| crystal | space group | functional | result |
|---|---|---|---|
| double perovskite Tb₂NiMnO₆ | - | r²SCAN+U | conventional cell volume (20 atoms) 218.0 Å³ |
| cubic CsHfF₃ | #221 | PBEsol | conventional cell volume 84.22 Å³; number of formula units Z 1; volume per atom 16.84 Å³ |
| SrSb | P63/mmc | r2SCAN | conventional cell volume (4 atoms) 149.4 Å³ |
| monoclinic RbSnGeSiP₃ | #12 | r²SCAN+rVV10 | conventional cell volume 724.6 Å³; number of formula units Z 4; volume per atom 25.88 Å³ |
| NaLiRuNbO6 | Pc | r2SCAN | conventional cell volume 216.2 Å³; number of atoms in the cell 20; volume per atom 10.81 Å³ |
| rhombohedral ordered Si₀.₆Ge₀.₄ | #166 | rVV10 | conventional cell volume (hexagonal axes, 15 atoms) 268.5 Å³ |
| triclinic C₁₅H₁₂AgF₃N₄O₃S | #2 | r²SCAN+rVV10 | conventional cell volume (78 atoms) 856.4 Å³ |
| tetragonal Sc₃Pt₂Au | #123 | PBEsol | conventional cell volume (6 atoms) 107.0 Å³ |
| hexagonal TiO | #194 | GFN1-xTB (tight binding) | conventional cell volume 39.99 Å³; number of formula units Z 2 |
| hexagonal La₃CuSnSe₇ | #173 | PBEsol | conventional cell volume 609.7 Å³; number of formula units Z 2 |
| tetragonal AuGaSe₂ | #115 | PBEsol+D3(BJ) | conventional cell volume 94.09 Å³; number of atoms in the cell 4 |
| cubic Co₂WGa | #225 | r2SCAN | conventional cell volume (Z = 4) 201.6 Å³ |